Calculated properties

DFT-HSE06 run on zinc-blende GaAs (space group #216), indium atom occupying a gallium lattice site paired with a selenium atom occupying an arsenic lattice site finished: binding energy (positive if they attract) (Fermi level at the valence band's top) = 0.09 eV, binding energy (positive if they attract) (Fermi level at mid-gap) = 0.09 eV, binding energy (positive if they attract) (Fermi level at the conduction band's bottom) = 0.09 eV, binding energy (positive if they attract) (between neutral defects) = 0.09 eV
DFT-r2SCAN run on HfO2 (space group Pca21), Al on Hf's site next to Y on Hf's site (remark: the host may rearrange around Al_Hf–Y_Hf(+1); the host may rearrange around Al_Hf(+1)) finished: binding energy (positive if they attract) (Al_Hf(+1) + Y_Hf(0) → Al_Hf–Y_Hf(+1)) = 0.92 eV
DFT-HSE06 run on HfSiO4 (space group #141), hafnium monovacancy paired with a hydrogen interstitial (remark: v_Hf(-4) may not be converged) finished: binding energy (positive if they attract) (Fermi level at mid-gap) = 3.14 eV
DFT-HSE06 run on rutile TiO2 (space group P42/mnm), F on O's site next to Mg on Ti's site (remark: sensitive to the host's soft mode; the host may rearrange around F_O–Mg_Ti(+1)) finished: binding energy (positive if they attract) (Fermi level at the host's own trapped hole's level) = 0.32 eV
DFT-HSE06 run on CaF2 (space group Fm-3m), La on Ca's site next to a vacancy of Ca finished: binding energy (positive if they attract) (Fermi level at mid-gap) = 1.17 eV
DFT-HSE06 run on beta-Ga2O3, fluorine atom occupying an oxygen lattice site paired with an iron atom occupying a gallium lattice site finished: binding energy (positive if they attract) (Fermi level at the host's own trapped hole's level) = -0.31 eV, binding energy (positive if they attract) (Fermi level at mid-gap) = 0.01 eV, binding energy (positive if they attract) (Fermi level at the conduction band's bottom) = 0.75 eV, binding energy (positive if they attract) (between neutral defects) = 1.14 eV
DFT-HSE06 run on cubic BN, carbon atom occupying a boron lattice site paired with a carbon atom occupying a boron lattice site (remark: some electrons of C_B–C_B(-4) may be the host's own; C_B–C_B(-4) may not be converged) finished: binding energy (positive if they attract) (Fermi level at the conduction band's bottom) = 1.20 eV
PBE0 run on wurtzite AlN (space group #186), oxygen atom occupying a nitrogen lattice site paired with a silicon atom occupying an aluminum lattice site finished: binding energy (positive if they attract) (O_N(+1) + Si_Al(+1) → O_N–Si_Al(+2)) = -1.11 eV, binding energy (positive if they attract) (O_N(-1) + Si_Al(+1) → O_N–Si_Al(0)) = 1.53 eV
DFT-HSE06 run on InGaZnO4 (space group #10), silicon atom occupying a gallium lattice site paired with an oxygen monovacancy, ordered alloy finished: binding energy (positive if they attract) (Fermi level at the valence band's top) = -0.23 eV, binding energy (positive if they attract) (Fermi level at mid-gap) = -0.23 eV, binding energy (positive if they attract) (Fermi level at the conduction band's bottom) = 0.32 eV, binding energy (positive if they attract) (between neutral defects) = 0.32 eV
DFT-HSE06 run on θ-Al2O3 (space group C2/m), N on O's site next to Si on Al's site finished: binding energy (positive if they attract) (N_O(+1) + Si_Al(+1) → N_O–Si_Al(+2)) = -0.52 eV, binding energy (positive if they attract) (N_O(0) + Si_Al(+1) → N_O–Si_Al(+1)) = 0.30 eV, binding energy (positive if they attract) (N_O(-1) + Si_Al(+1) → N_O–Si_Al(0)) = 1.31 eV
DFT-HSE06 run on wurtzite ZnO (space group P63mc), S on O's site next to interstitial H finished: binding energy (positive if they attract) (S_O(0) + H_i(+1) → S_O–H_i(+1)) = 0.10 eV
DFT-HSE06 run on tetragonal SnO, oxygen divacancy finished: binding energy (positive if they attract) (Fermi level at the valence band's top) = -0.02 eV, binding energy (positive if they attract) (Fermi level at mid-gap) = 0.57 eV, binding energy (positive if they attract) (Fermi level at the conduction band's bottom) = 0.57 eV, binding energy (positive if they attract) (between neutral defects) = 0.57 eV